Simulation summary

InZn2CuS4 (space group P-4m2) / DFT-HSE06 / enthalpy of formation -0.7 eV/atom
RaI2 (space group Fm-3m) / r²SCAN+rVV10 / ρ 5.35 g/cm3 / energy relative to competing phases 33 meV per atom / crystal binding energy relative to isolated atoms 3.56 eV/atom [measured: RaI2 (BaI2 type, orthorhombic, Pnma): density = 5.83 g/cm³ (X-ray diffraction)]
ScGa2AlN4 (space group P-4m2) / DFT-r2SCAN / hole conductivity effective mass (directional harmonic mean) 0.897 m0
delta-WC, under biaxial strain of +3% in the (0001) plane, other dimensions fixed / SevenNet-0 (machine-learned potential) (remark: without LO-TO splitting) / maximum zone-center phonon frequency (no LO-TO splitting) 392 1/cm
hcp Li, -3% [0001] uniaxial strain / DFT-r2SCAN / (ρλ)_ab 10.16 10⁻¹⁶ Ω m² / ρλ figure of merit for c-axis transport 9.449 10⁻¹⁶ Ω m²
Ni4Hf3Si4 (space group Immm) / DFT-r2SCAN / modulus of rigidity 122 GPa / Young's modulus (Y) 301 GPa
WScO4 (space group Cmmm) / r²SCAN+U / largest site-resolved magnetic moment 0.45 Bohr magnetons / saturation magnetic polarisation Js 0.00 T / magnetic energy difference ΔE = E_other − EFM (lowest-energy other order) -1.8 meV per magnetic atom
NaNiRuO4 (space group P-1) / DFT-r2SCAN / calculated smallest direct gap 0.65 eV